DFT results

[r2SCAN] Fe2Co (Cmmm, no. 65): spectral extent of optical hyperbolicity = 0.00 eV, average interband contribution to Im(ε) in the 800–2500 nm range = 25
[r2SCAN] CeZnGe (P63/mmc): maximum spin moment within an atomic sphere = 1.05 Bohr magnetons, average spin splitting in the highest 1 eV of occupied states = 0.004 eV, average spin splitting in the lowest 1 eV of unoccupied states = 0.004 eV, largest transport spin polarization = 0.0 %, relative energy of the lowest-lying non-altermagnetic spin structure (lowest altermagnet taken as zero) = -1.9 meV per magnetic atom
[r2SCAN] Y2AgBiO6 (R3, no. 146): spontaneous electric polarisation (Ps) = 87.6 μC/cm2, switching energy barrier ΔE (upper limit) = 193 meV per atom, upper bound to the double-well depth of the polar distortion = 63.7 meV per atom, upper bound on the ideal switching field = 98.1 MV/cm, total-energy difference E(nonpolar reference) − E(polar) = 63.7 meV per atom
[r²SCAN+rVV10 with HSE06 band edges] gallium telluride monolayer contacted by HfSiS (remark: this method failed a lab check: a barrier's change between two contacts, against spectra): barrier height ΦBn = 1.108 eV, barrier height ΦBp = 1.014 eV
[r²SCAN+rVV10] PdSn4Se3 (Pm, no. 6): average Bader volume of Pd = 23.6 Å³, average Bader volume of Sn = 22.8 Å³, average Bader volume of Se = 27.8 Å³
[r2SCAN] Nd2B5 (C2/c, no. 15): stiffness matrix element C44 = 106 GPa, stiffness matrix element C55 = 98.0 GPa, stiffness matrix element C66 = 40.5 GPa, stiffness matrix element C15 = 56.5 GPa, stiffness matrix element C25 = -12.3 GPa, stiffness matrix element C35 = -25.9 GPa
[r²SCAN0] cubic nickel disulfide, structure from r2SCAN relaxation: calculated electronic band gap = 3.8 eV [experimental value: band gap = 0.27 eV (vaesite, 300 K, approximate value)]
[r2SCAN] BaAg5 (P6/mmm, no. 191): superconducting energy gap = 0.11 meV, λL = 47 nm, coherence length = 720 nm, γ (with electron-phonon mass enhancement) = 14 mJ/(K² mol of formula units), density of states at the Fermi level for both spins = 0.65 per eV per atom, Drude plasma frequency = 5.2 eV
[r²SCAN + SOC] indium(III) telluride (In2Te3) (I4_1md, no. 109): undoped a-axis Seebeck coefficient at 900 K = -11 μV/K, Seebeck coefficient along c at zero doping and T = 900 K = -392 μV/K
[r2SCAN] Sc2TcSi2 (C2/m): G-modulus = 69 GPa, E = 174 GPa
[r2SCAN] Sc3FeAu2 (P4/mmm, no. 123): Drude plasma energy ħΩ_p = 4.59 eV, rms band velocity at the Fermi level = 4.41 ×10⁵ m/s, product of resistivity and mean free path = 11.9 ×10⁻¹⁶ Ω m², plasma frequency along the direction where it is lowest = 1.61 eV, maximum plasma energy ħω_p = 5.50 eV, resistivity × MFP along the best axis = 8.55 ×10⁻¹⁶ Ω m²
[MACE-MPA-0+D3(BJ) (machine-learned potential)] LuSbCl6 (C2, no. 5): lowest zone-center optical phonon frequency (negative if imaginary) = 40.48 cm⁻¹
[r2SCAN] RhPt6Cu2 (P4_2/mnm, no. 136): unscreened Drude plasma energy = 3.11 eV, minimum principal-axis bare plasma energy ħω_p,min = 2.91 eV, plasmonic quality factor −ε1/ε2 at 633 nm = 0.77, solar absorptance of an opaque sample = 25 %, daylight transmission at 10 nm thickness = 15 %, spectral extent of optical hyperbolicity = 0.00 eV
[r2SCAN] Bi2GeSe5 (P2_1/c, no. 14): calculated smallest direct gap = 1.01 eV
[r2SCAN] a-Ga–O (40 at.% Ga and 60 at.% O), As replacing Ga (AsGa), averaged over sites (remark: the same calculation in HSE06 failed its lab check; a learned potential made the glass): (+2/+1) CTL above the VBM = 1.96 eV, (+1/0) CTL above the VBM = 1.04 eV, (0/−1) CTL above the VBM = 3.73 eV, (+2/0) CTL above the VBM = 1.50 eV
[r²SCAN+rVV10] 4H-lead(II) iodide: average Pb Bader charge = 1.00 e, average I Bader charge = -0.50 e
[r2SCAN] KAlSi3O8 (P-1): electron Fröhlich coupling constant = 2.76, binding energy of the electron polaron = 177 meV, m*_pol (electron) = 0.89 m0, dimensionless Fröhlich hole–phonon coupling constant = 10.1, mean energy of the longitudinal polar phonons = 62 meV
[r2SCAN] SrZn2P2 (P-3m1, no. 164): effective mass of conduction electrons within the a–b plane = 0.25 m0, electron effective mass along c = 1.5 m0
[r²SCAN+rVV10] hexagonal niobium nitride (10-10)/cubic carbon(100) junction: shortest interatomic distance across the interface = 1.47 Å
[r²SCAN+rVV10] a-In0.9W0.1O1.65 (remark: a learned potential made the glass): Cahill-Pohl minimum thermal conductivity at 300 K = 0.85 W/m·K, high-temperature amorphous limit of thermal conductivity (Cahill–Pohl) = 0.94 W/m·K, longitudinal speed of sound = 4.74 km s⁻¹, shear wave speed = 2.35 km s⁻¹
[r2SCAN] La2NiIr3Ga4 (P-4m2): bulk modulus B0 = 135 GPa
[r²SCAN+U] YCrUO6 (P-31c, no. 163): energy above the hull (EAH) = 50 meV per atom, ρ = 6.65 g/cm^3
[r²SCAN with HSE06's shift] amorphous Hf40Al29Y17Sc14 oxynitride with 37% N (remark: a learned potential made the glass): calculated Tauc gap = 3.82 eV, n(633 nm) = 2.198
[linear response in r²SCAN] gamma''-NbNi3: electron-phonon coupling strength = 0.18
[r2SCAN] Sc6NiSe2 (P-62m, no. 189): Ni local moment = 0.09 Bohr magnetons
[HSE06] inverse trirutile Cr2WO6 (P4_2/mnm, no. 136): ion-clamped dielectric constant = 5.61, real part of the refractive index = 2.37, optical birefringence = 0.136, optical reflectivity at photon energies below Eg = 0.165, clamped-ion polarisability = 13.5 Å³ per formula unit
[HSE06] a-Hf–O (33.3 at.% Hf and 66.7 at.% O), interstitial Br (Br_{i}), averaged over sites (remark: this method missed its lab check; a learned potential made the glass; only 1 of 6 sites gave a value): vertical charge transition level above the VBM, charge -1 to 0 = 0.67 eV, vertical transition level (-1 → 0), depth below the conduction band minimum = 4.96 eV
[MACE-MPA-0 (machine-learned potential)] TaCu (Cmcm): formation energy from the elements = 0.1 eV atom⁻¹
[SevenNet-l3i5 (machine-learned potential)] MoPt2Co (P4/mmm, no. 123): volume per atom = 14 A^3/atom
[r2SCAN] ScAg3In (Cmcm, no. 63): G-modulus = 24.8 GPa, E = 68.4 GPa, Poisson's ratio = 0.38, ρ = 8.57 g/cm^3, modulus of hydrostatic compression = 96.1 GPa, AU = 13
[r2SCAN] Mg3Ga2Al2 (Immm, no. 71): volume per atom = 19 A^3/atom
[r2SCAN] Mg3Pt2Si2 (Pbcm, no. 57): Pt 5d contribution to N(EF) in states per eV per Pt atom = 0.13, Si 3p contribution to N(EF) in states per eV per Si atom = 0.31